Task: estimate the r²SCAN result for KVO3 [Pbcm].
Answer: average net Bader charge per K atom 0.88 e, average net Bader charge per V atom 2.24 e and average net Bader charge per O atom -1.04 e

Q: What does r²SCAN give for Sr3MgSi2O8 [P-3m1]?
A: The average net Bader charge per Sr atom is 1.64 e, the average net Bader charge per Mg atom is 1.77 e, the average net Bader charge per Si atom is 3.30 e and the average net Bader charge per O atom is -1.66 e.

Q: What does r²SCAN give for Y2Pt6P [R-3m]?
A: The average net Bader charge per Y atom is 1.86 e, the average net Bader charge per Pt atom is -0.67 e and the average net Bader charge per P atom is 0.28 e.

Q: What does r2SCAN+rVV10 give for Tl3Bi3NpS8 [R-3m]?
A: The average net Bader charge per Tl atom is 0.63 e, the average net Bader charge per Bi atom is 1.36 e, the average net Bader charge per Np atom is 2.01 e and the average net Bader charge per S atom is -1.00 e.

Q: What does r²SCAN give for Sr2AuGa2 [C2/m]?
A: The average net Bader charge per Sr atom is 1.36 e, the average net Bader charge per Au atom is -1.27 e and the average net Bader charge per Ga atom is -0.72 e.

Q: What does r²SCAN give for Sr4MgIn2 [R-3m]?
A: The average net Bader charge per Sr atom is 1.22 e, the average net Bader charge per Mg atom is -0.25 e and the average net Bader charge per In atom is -2.31 e.

Q: What does r2SCAN+rVV10 give for Cs2CaBr4 [I4/mmm]?
A: The average net Bader charge per Cs atom is 0.86 e, the average net Bader charge per Ca atom is 1.54 e and the average net Bader charge per Br atom is -0.82 e.

Task: estimate the r²SCAN result for Rh4Zn2InSn [P4/mmm].
Answer: average net Bader charge per Rh atom -0.63 e, average net Bader charge per Zn atom 0.49 e, average net Bader charge per In atom 0.72 e and average net Bader charge per Sn atom 0.80 e

Q: What does r²SCAN give for CaAgAlF6 [P-31c]?
A: The average net Bader charge per Ag atom is 0.82 e, the average net Bader charge per Ca atom is 1.70 e, the average net Bader charge per Al atom is 2.63 e and the average net Bader charge per F atom is -0.86 e.

Task: estimate the r²SCAN result for Y3Sc2 [C2/c].
Answer: average net Bader charge per Y atom 0.36 e

Q: What does r²SCAN give for VMn2Ni9 [P4/mmm]?
A: The average net Bader charge per V atom is 1.16 e, the average net Bader charge per Mn atom is 0.69 e and the average net Bader charge per Ni atom is -0.28 e.

Q: What does r²SCAN give for Ba2SrCrN4 [Pmmn]?
A: The average net Bader charge per Ba atom is 1.39 e, the average net Bader charge per Sr atom is 1.47 e, the average net Bader charge per Cr atom is 1.77 e and the average net Bader charge per N atom is -1.51 e.